Simulation summary

With PBEsol+DMFT, we obtain for VHfCN in P-6m2, hexagonal an electronic heat capacity coefficient γ of 1.636 mJ/(mol K²).